Computed values

When RhPd2Sn2 (Cmc21, orthorhombic) is calculated with r2SCAN meta-GGA, the electrons per atom (filled shells, Sn 5p) is 2.5 and the band centre from the Fermi level (filled shells, Sn 5p) is -3.91 eV.

When La3AsTe6 (Cmc21) is calculated with r2SCAN+rVV10, the electrons per atom (filled shells, As 4p) is 2.9, the band centre from the valence band top (filled shells, As 4p) is -3.83 eV, the electrons per atom (filled shells, Te 5s) is 1.7, the band centre from the valence band top (filled shells, Te 5s) is -10.32 eV, the electrons per atom (filled shells, Te 5p) is 4.5 and the band centre from the valence band top (filled shells, Te 5p) is -1.91 eV.

When Y3NiSn7 (Amm2, orthorhombic) is calculated with r2SCAN meta-GGA, the electrons per atom (filled shells, Y 4d) is 2.2, the band centre from the Fermi level (filled shells, Y 4d) is -2.44 eV, the electrons per atom (filled shells, Ni 3d) is 9.0, the band centre from the Fermi level (filled shells, Ni 3d) is -2.36 eV, the electrons per atom (filled shells, Sn 5s) is 1.4 and the band centre from the Fermi level (filled shells, Sn 5s) is -7.47 eV.

When Nb2Mn3Ga (C2, monoclinic) is calculated with r2SCAN meta-GGA, the electrons per atom (filled shells, Ga 4p) is 2.7 and the band centre from the Fermi level (filled shells, Ga 4p) is -3.27 eV.

We ran r2SCAN meta-GGA on Rh6Zn5Ge (Cmmm, orthorhombic) and found that its electrons per atom (filled shells, Rh 4d) is 8.7, its band centre from the Fermi level (filled shells, Rh 4d) is -2.22 eV, its electrons per atom (filled shells, Zn 3d) is 10, its band centre from the Fermi level (filled shells, Zn 3d) is -6.89 eV, its electrons per atom (filled shells, Ge 4s) is 1.4 and its band centre from the Fermi level (filled shells, Ge 4s) is -9.70 eV.

When K2SeBr6 (P4/mnc, tetragonal) is calculated with r2SCAN+rVV10, the electrons per atom (filled shells, K 3p) is 6.0, the band centre from the valence band top (filled shells, K 3p) is -12.22 eV, the electrons per atom (filled shells, Se 4p) is 3.2, the electrons per atom (filled shells, Br 4p) is 5.4 and the band centre from the valence band top (filled shells, Br 4p) is -1.36 eV.

We ran r2SCAN meta-GGA on Sr2Ac3PaN6 (C2/m, monoclinic) and found that its electrons per atom (filled shells, Ac 6d) is 1.5, its band centre from the valence band top (filled shells, Ac 6d) is -1.93 eV, its electrons per atom (filled shells, Ac 5f) is 0.5, its band centre from the valence band top (filled shells, Ac 5f) is -2.21 eV, its electrons per atom (filled shells, Pa 6d) is 2.2 and its band centre from the valence band top (filled shells, Pa 6d) is -2.23 eV.

We ran r2SCAN+rVV10 on AuVTe4 (P2/m, monoclinic) and found that its electrons per atom (filled shells, Au 5d) is 9.5, its band centre from the Fermi level (filled shells, Au 5d) is -5.01 eV, its electrons per atom (filled shells, V 3d) is 3.8, its band centre from the Fermi level (filled shells, V 3d) is -1.70 eV, its electrons per atom (filled shells, Te 5s) is 1.9 and its band centre from the Fermi level (filled shells, Te 5s) is -11.49 eV.

We ran r2SCAN+U+rVV10 on RbAg2MnBr6 (P1, triclinic) and found that its electrons per atom (filled shells, Rb 4p) is 6.0, its band centre from the Fermi level (filled shells, Rb 4p) is -9.95 eV, its electrons per atom (filled shells, Ag 4d) is 9.8, its band centre from the Fermi level (filled shells, Ag 4d) is -3.09 eV, its electrons per atom (filled shells, Mn 3d) is 5.2 and its band centre from the Fermi level (filled shells, Mn 3d) is -3.67 eV.

When ScMnSi2 (Pbam, orthorhombic) is calculated with r2SCAN meta-GGA, the electrons per atom (filled shells, Sc 3d) is 2.0, the band centre from the Fermi level (filled shells, Sc 3d) is -2.17 eV, the electrons per atom (filled shells, Mn 3d) is 5.9, the band centre from the Fermi level (filled shells, Mn 3d) is -2.28 eV, the electrons per atom (filled shells, Si 3p) is 3.0 and the band centre from the Fermi level (filled shells, Si 3p) is -3.44 eV.

When Ti8PtAg3 (P4/mmm, tetragonal) is calculated with r2SCAN meta-GGA, the electrons per atom (filled shells, Ti 3d) is 2.9, the band centre from the Fermi level (filled shells, Ti 3d) is -1.44 eV, the electrons per atom (filled shells, Pt 5d) is 8.9, the band centre from the Fermi level (filled shells, Pt 5d) is -4.36 eV, the electrons per atom (filled shells, Ag 4d) is 9.7 and the band centre from the Fermi level (filled shells, Ag 4d) is -5.42 eV.

When AgZn2InTe4 (I-42m, tetragonal) is calculated with r2SCAN+rVV10, the electrons per atom (filled shells, In 5p) is 1.7, the electrons per atom (filled shells, Te 5s) is 1.8, the band centre from the valence band top (filled shells, Te 5s) is -11.25 eV, the electrons per atom (filled shells, Te 5p) is 4.8 and the band centre from the valence band top (filled shells, Te 5p) is -2.60 eV.

We ran r2SCAN meta-GGA on SrCaY2In4 (R-3m, rhombohedral) and found that its electrons per atom (filled shells, Y 4d) is 2.0, its band centre from the Fermi level (filled shells, Y 4d) is -1.99 eV, its electrons per atom (filled shells, In 5s) is 1.4, its band centre from the Fermi level (filled shells, In 5s) is -5.59 eV, its electrons per atom (filled shells, In 5p) is 2.5 and its band centre from the Fermi level (filled shells, In 5p) is -1.82 eV.

We ran r2SCAN meta-GGA on Zr4AuGe (P4/mcc, tetragonal) and found that its electrons per atom (filled shells, Zr 4d) is 3.1, its band centre from the Fermi level (filled shells, Zr 4d) is -1.36 eV, its electrons per atom (filled shells, Au 5d) is 9.4, its band centre from the Fermi level (filled shells, Au 5d) is -5.51 eV, its electrons per atom (filled shells, Ge 4s) is 1.3 and its band centre from the Fermi level (filled shells, Ge 4s) is -8.85 eV.

When TiNb2Sb (Ama2, orthorhombic) is calculated with r2SCAN meta-GGA, the electrons per atom (filled shells, Ti 3d) is 2.9, the band centre from the Fermi level (filled shells, Ti 3d) is -1.35 eV, the electrons per atom (filled shells, Nb 4d) is 4.5, the band centre from the Fermi level (filled shells, Nb 4d) is -1.82 eV, the electrons per atom (filled shells, Sb 5s) is 1.4 and the band centre from the Fermi level (filled shells, Sb 5s) is -10.57 eV.

When Co2ZnAl (P4/mmm) is calculated with r2SCAN meta-GGA, the electrons per atom (filled shells, Co 3d) is 8.1, the band centre from the Fermi level (filled shells, Co 3d) is -1.62 eV, the electrons per atom (filled shells, Zn 3d) is 9.9, the band centre from the Fermi level (filled shells, Zn 3d) is -7.16 eV, the electrons per atom (filled shells, Al 3p) is 2.5 and the band centre from the Fermi level (filled shells, Al 3p) is -4.08 eV.

We ran r2SCAN meta-GGA on MgHfIn (P63/mmc, hexagonal) and found that its electrons per atom (filled shells, Hf 5d) is 3.2, its band centre from the Fermi level (filled shells, Hf 5d) is -1.88 eV, its electrons per atom (filled shells, In 5s) is 1.3, its band centre from the Fermi level (filled shells, In 5s) is -6.42 eV, its electrons per atom (filled shells, In 5p) is 3.0 and its band centre from the Fermi level (filled shells, In 5p) is -2.72 eV.

When LaTaB4 (P6/mmm, hexagonal) is calculated with r2SCAN meta-GGA, the electrons per atom (filled shells, La 5d) is 2.2, the band centre from the Fermi level (filled shells, La 5d) is -3.04 eV, the electrons per atom (filled shells, La 4f) is 0.3, the band centre from the Fermi level (filled shells, La 4f) is -1.89 eV, the electrons per atom (filled shells, Ta 5d) is 3.8 and the band centre from the Fermi level (filled shells, Ta 5d) is -4.49 eV.

We ran r2SCAN+rVV10 on USbS4 (C2/m, monoclinic) and found that its electrons per atom (filled shells, S 3p) is 4.4 and its band centre from the valence band top (filled shells, S 3p) is -2.40 eV.

We ran r2SCAN meta-GGA on Na2Ba4Mo2O11 (Amm2, orthorhombic) and found that its electrons per atom (filled shells, Ba 5p) is 5.9, its band centre from the valence band top (filled shells, Ba 5p) is -10.59 eV, its electrons per atom (filled shells, Mo 4d) is 3.4, its band centre from the valence band top (filled shells, Mo 4d) is -3.87 eV, its electrons per atom (filled shells, O 2p) is 5.1 and its band centre from the valence band top (filled shells, O 2p) is -1.76 eV.

We ran r2SCAN+rVV10 on LiBiSnCl6 (P-31c, trigonal) and found that its electrons per atom (filled shells, Bi 6s) is 2.0, its band centre from the valence band top (filled shells, Bi 6s) is -9.72 eV, its electrons per atom (filled shells, Bi 6p) is 1.8, its electrons per atom (filled shells, Sn 5s) is 1.9, its band centre from the valence band top (filled shells, Sn 5s) is -4.67 eV and its electrons per atom (filled shells, Sn 5p) is 1.3.

We ran r2SCAN meta-GGA on Y5Ir4Zn (P4/mmm, tetragonal) and found that its electrons per atom (filled shells, Y 4d) is 2.2, its band centre from the Fermi level (filled shells, Y 4d) is -2.72 eV, its electrons per atom (filled shells, Ir 5d) is 8.1, its band centre from the Fermi level (filled shells, Ir 5d) is -2.62 eV, its electrons per atom (filled shells, Zn 3d) is 9.9 and its band centre from the Fermi level (filled shells, Zn 3d) is -7.42 eV.

When HfZrO4 (P21, monoclinic) is calculated with r2SCAN meta-GGA, the electrons per atom (filled shells, Hf 5d) is 1.6, the band centre from the valence band top (filled shells, Hf 5d) is -3.39 eV, the electrons per atom (filled shells, Zr 4d) is 1.7, the band centre from the valence band top (filled shells, Zr 4d) is -3.35 eV, the electrons per atom (filled shells, O 2p) is 4.9 and the band centre from the valence band top (filled shells, O 2p) is -2.35 eV.

We ran r2SCAN meta-GGA on TaCoAs (Pnma, orthorhombic) and found that its electrons per atom (filled shells, As 4p) is 3.7 and its band centre from the Fermi level (filled shells, As 4p) is -5.89 eV.

We ran r2SCAN meta-GGA on LiCuSnO4 (C2/m, monoclinic) and found that its electrons per atom (filled shells, O 2p) is 5.0 and its band centre from the valence band top (filled shells, O 2p) is -2.82 eV.

We ran r2SCAN meta-GGA on Sc4IrGa3 (Pmm2) and found that its electrons per atom (filled shells, Sc 3d) is 1.8, its band centre from the Fermi level (filled shells, Sc 3d) is -1.76 eV, its electrons per atom (filled shells, Ir 5d) is 8.1, its band centre from the Fermi level (filled shells, Ir 5d) is -2.75 eV, its electrons per atom (filled shells, Ga 4s) is 1.2 and its band centre from the Fermi level (filled shells, Ga 4s) is -6.60 eV.

When La2Pd6AuB (C2/m, monoclinic) is calculated with r2SCAN meta-GGA, the electrons per atom (filled shells, La 5d) is 1.9, the band centre from the Fermi level (filled shells, La 5d) is -2.83 eV, the electrons per atom (filled shells, La 4f) is 0.2, the band centre from the Fermi level (filled shells, La 4f) is -2.50 eV, the electrons per atom (filled shells, Pd 4d) is 9.2 and the band centre from the Fermi level (filled shells, Pd 4d) is -3.13 eV.

We ran r2SCAN+U on Ba3Ta4MoO15 (P4/mbm, tetragonal) and found that its electrons per atom (filled shells, Ba 5p) is 5.9, its band centre from the Fermi level (filled shells, Ba 5p) is -12.85 eV, its electrons per atom (filled shells, Ta 5d) is 2.3, its band centre from the Fermi level (filled shells, Ta 5d) is -5.97 eV, its electrons per atom (filled shells, Mo 4d) is 3.7 and its band centre from the Fermi level (filled shells, Mo 4d) is -4.45 eV.

When Ba2SbO2SBr (P21/m, monoclinic) is calculated with r2SCAN+rVV10, the electrons per atom (filled shells, Ba 5p) is 5.9, the band centre from the valence band top (filled shells, Ba 5p) is -11.30 eV, the electrons per atom (filled shells, Sb 5s) is 1.4, the band centre from the valence band top (filled shells, Sb 5s) is -6.59 eV, the electrons per atom (filled shells, Sb 5p) is 1.9 and the band centre from the valence band top (filled shells, Sb 5p) is -3.08 eV.

We ran r2SCAN+rVV10 on Cs5CuPoO2 (P4/mmm, tetragonal) and found that its electrons per atom (filled shells, O 2p) is 5.3 and its band centre from the valence band top (filled shells, O 2p) is -2.19 eV.

We ran r2SCAN+rVV10 on YSbOSe2 (P4/nmm) and found that its electrons per atom (filled shells, Y 4d) is 1.3, its band centre from the Fermi level (filled shells, Y 4d) is -4.20 eV, its electrons per atom (filled shells, Sb 5s) is 1.8, its band centre from the Fermi level (filled shells, Sb 5s) is -9.30 eV, its electrons per atom (filled shells, Sb 5p) is 2.2 and its band centre from the Fermi level (filled shells, Sb 5p) is -4.20 eV.

We ran r2SCAN meta-GGA on Au10Al2Bi (Fmmm, orthorhombic) and found that its electrons per atom (filled shells, Bi 6p) is 3.0 and its band centre from the Fermi level (filled shells, Bi 6p) is -3.50 eV.